{"compound": "hexagonal diamond Si", "space_group": "P63/mmc", "system": "Ge on a lattice site (Ge(Si)), in the growth that favours it most", "method": "r2SCAN with HSE06 band edges", "formation energy with Fermi level in mid gap [eV]": 0.05}
{"compound": "sanmartinite (ZnWO4)", "system": "Sm substitutional on Zn (Sm(Zn)), in the growth that favours it most", "method": "r2SCAN with HSE06 band edges", "remark": "further charges may be stable", "formation energy with Fermi level in mid gap [eV]": -0.34}
{"compound": "forsterite (Mg2SiO4)", "space_group": "Pnma", "system": "Mg self-interstitial (Mg(i)), in the growth that favours it most", "method": "r2SCAN with HSE06 band edges", "remark": "further charges may be stable", "formation energy with Fermi level in mid gap [eV]": 1.25}
{"compound": "trigonal ordered Mg0.2Zn0.8S", "space_group": "P3m1", "system": "S vacancy (V(S)), site 1a at 0 0 0.13, in the growth that favours it most", "method": "r2SCAN with HSE06 band edges", "formation energy with Fermi level in mid gap [eV]": 2.04}